Within PET-OMat-S (machine-learned potential), Cd2BiAsSe6 (space group P31m) is found to have a unit cell volume of 271.3 Å³ and a number of formula units Z of 1.